Simulation summary

- Fe5Co6Ga in Immm: r2SCAN (remark: metallic, and in good metals electrons carry most of the heat) Pugh's ratio B/G 1.73, longitudinal wave velocity 6.51 km s⁻¹, sound velocity v_T (shear mode) 3.72 km s⁻¹, v_m 4.13 km s⁻¹, characteristic Debye temperature Θ 546 K, minimal lattice thermal conductivity (k_min) 1.5 W/(m·K)
- MgHfRh2 in P4/mmm: r2SCAN (remark: metallic, and in good metals electrons carry most of the heat) Pugh's ratio B/G 2.11, longitudinal wave velocity 4.86 km s⁻¹, sound velocity v_T (shear mode) 2.62 km s⁻¹, v_m 2.92 km s⁻¹, characteristic Debye temperature Θ 345 K, minimal lattice thermal conductivity (k_min) 0.88 W/(m·K)
- AgPdF4 in C2/m: r2SCAN Pugh's ratio B/G 5.61, longitudinal wave velocity 3.95 km s⁻¹, sound velocity v_T (shear mode) 1.50 km s⁻¹, v_m 1.70 km s⁻¹, characteristic Debye temperature Θ 207 K, minimal lattice thermal conductivity (k_min) 0.64 W/(m·K)
- Y2AsTe in P63/mmc: r2SCAN+rVV10 (remark: metallic, and in good metals electrons carry most of the heat) Pugh's ratio B/G 1.57, longitudinal wave velocity 4.88 km s⁻¹, sound velocity v_T (shear mode) 2.87 km s⁻¹, v_m 3.18 km s⁻¹, characteristic Debye temperature Θ 316 K, minimal lattice thermal conductivity (k_min) 0.66 W/(m·K)
- ZnBe3Te4 in P-43m: r2SCAN Pugh's ratio B/G 1.55, longitudinal wave velocity 4.51 km s⁻¹, sound velocity v_T (shear mode) 2.65 km s⁻¹, v_m 2.94 km s⁻¹, characteristic Debye temperature Θ 303 K, minimal lattice thermal conductivity (k_min) 0.65 W/(m·K)
- C10H10N2O4 in P21/c: r2SCAN+rVV10 Pugh's ratio B/G 2.68, longitudinal wave velocity 3.46 km s⁻¹, sound velocity v_T (shear mode) 1.73 km s⁻¹, v_m 1.94 km s⁻¹, characteristic Debye temperature Θ 269 K, minimal lattice thermal conductivity (k_min) 0.84 W/(m·K)
- potassium dithioferrate in C2/c: r2SCAN Pugh's ratio B/G 1.87, longitudinal wave velocity 3.69 km s⁻¹, sound velocity v_T (shear mode) 2.06 km s⁻¹, v_m 2.29 km s⁻¹, characteristic Debye temperature Θ 234 K, minimal lattice thermal conductivity (k_min) 0.51 W/(m·K)
- BiZnO3 in P-1: r2SCAN Pugh's ratio B/G 2.07, longitudinal wave velocity 4.47 km s⁻¹, sound velocity v_T (shear mode) 2.42 km s⁻¹, v_m 2.70 km s⁻¹, characteristic Debye temperature Θ 347 K, minimal lattice thermal conductivity (k_min) 0.96 W/(m·K)
- C5H5ClCuN3O2 in P21/c: r2SCAN+rVV10 Pugh's ratio B/G 2.99, longitudinal wave velocity 3.61 km s⁻¹, sound velocity v_T (shear mode) 1.74 km s⁻¹, v_m 1.95 km s⁻¹, characteristic Debye temperature Θ 264 K, minimal lattice thermal conductivity (k_min) 0.82 W/(m·K)
- CoGeAs in P21/c: r2SCAN (remark: metallic, and in good metals electrons carry most of the heat) Pugh's ratio B/G 1.73, longitudinal wave velocity 5.51 km s⁻¹, sound velocity v_T (shear mode) 3.15 km s⁻¹, v_m 3.50 km s⁻¹, characteristic Debye temperature Θ 422 K, minimal lattice thermal conductivity (k_min) 1.1 W/(m·K)
- CaAg2ZnF8 in P-1: r2SCAN Pugh's ratio B/G 3.56, longitudinal wave velocity 4.29 km s⁻¹, sound velocity v_T (shear mode) 1.94 km s⁻¹, v_m 2.19 km s⁻¹, characteristic Debye temperature Θ 268 K, minimal lattice thermal conductivity (k_min) 0.77 W/(m·K)
- Na3Pt10Si5 in R32: r2SCAN (remark: metallic, and in good metals electrons carry most of the heat) Pugh's ratio B/G 4.32, longitudinal wave velocity 4.03 km s⁻¹, sound velocity v_T (shear mode) 1.70 km s⁻¹, v_m 1.92 km s⁻¹, characteristic Debye temperature Θ 222 K, minimal lattice thermal conductivity (k_min) 0.63 W/(m·K)
- HfPdAu in I4mm: r2SCAN (remark: metallic, and in good metals electrons carry most of the heat) Pugh's ratio B/G 2.66, longitudinal wave velocity 4.18 km s⁻¹, sound velocity v_T (shear mode) 2.09 km s⁻¹, v_m 2.35 km s⁻¹, characteristic Debye temperature Θ 269 K, minimal lattice thermal conductivity (k_min) 0.69 W/(m·K)
- SrZnMn(PO4)2 in P-1: r2SCAN+U Pugh's ratio B/G 2.14, longitudinal wave velocity 5.73 km s⁻¹, sound velocity v_T (shear mode) 3.07 km s⁻¹, v_m 3.43 km s⁻¹, characteristic Debye temperature Θ 443 K, minimal lattice thermal conductivity (k_min) 1.2 W/(m·K)
- NaB6C6N12H30I in R-3: r2SCAN+rVV10 Pugh's ratio B/G 2.18, longitudinal wave velocity 4.24 km s⁻¹, sound velocity v_T (shear mode) 2.26 km s⁻¹, v_m 2.53 km s⁻¹, characteristic Debye temperature Θ 350 K, minimal lattice thermal conductivity (k_min) 1.1 W/(m·K)
- ZrV2Al4 in I4/mmm: r2SCAN (remark: metallic, and in good metals electrons carry most of the heat) Pugh's ratio B/G 1.23, longitudinal wave velocity 7.54 km s⁻¹, sound velocity v_T (shear mode) 4.71 km s⁻¹, v_m 5.19 km s⁻¹, characteristic Debye temperature Θ 613 K, minimal lattice thermal conductivity (k_min) 1.5 W/(m·K)